Calculated properties

revTPSS run on tetragonal SrCuAgTe2 (I-4m2) (remark: doubtful: it includes the strain energy of another functional's geometry) finished: energy of mixing from SrAg2Te2 and SrCu2Te2 in the I4/mmm structure = 33.83 meV/atom